compound, space group, method, total magnetic moment per atom [μ_B/atom]
InGaSeS, "R3m, #160", HSE06+D3, 0.00